Calculated properties

Q: What does r2SCAN+U give for Na3V5O12 (Ia-3d)?
A: The density is 3.64 g/cm³ and the energy above competing phases is -26 meV/atom.

Q: What does r²SCAN give for Sr3Rh4Ge4 (I-43m)?
A: The states at the Fermi level is 0.42 per eV per atom.